Simulation summary

With PET-OMat-S (machine-learned potential), we obtain for the lanthanum tantalum oxide LaTaO4 (P2/c, monoclinic) a unit cell volume of 168.6 Å³ and a number of formula units Z of 2.
Calculations on Al6As4O15 (P-1, triclinic) with r²SCAN yield a unit cell volume of 322.5 Å³ and a number of atoms in the cell of 25.